DFT results

| crystal | space group | functional | remark | net magnetic moment [μB per formula unit] |
|---|---|---|---|---|
| BiInF8 | C2 | HSE06+D3 | - | 0.00 |
| Zr2V6SiGe3 | C2, No. 5 | DFT (PBEsol) | another spin order may be lower | 0.79 |